DFT results

crystal	symmetry	theory	result
CaBe5As4	No. 164	LDA	unit cell volume 150.0 Å³; number of atoms in the cell 10; volume per atom 15.00 Å³
Sr2TiSnO6	P4/mcc	PBE	unit cell volume (20 atoms) 258.9 Å³
tistarite (dititanium trioxide)	-	CHGNet 0.3.0 (machine-learned potential)	cell volume (hexagonal axes, 30 atoms) 316.9 Å³
CdZnW2O8	No. 3	PBEsol	volume of the conventional unit cell 140.2 Å³; number of atoms in the cell 12
BiPTe2I2	No. 6	rVV10	unit cell volume (Z = 1) 214.8 Å³
TiRuAl2	No. 216	vdW-DF3-opt1	cell volume V 227.6 Å³; number of atoms in the cell 16; volume per atom 14.22 Å³
Sc5In	No. 189	HSE06	unit cell volume (6 atoms) 144.9 Å³
LaBe	No. 221	r2SCAN	unit-cell volume 47.17 Å³; number of formula units Z 1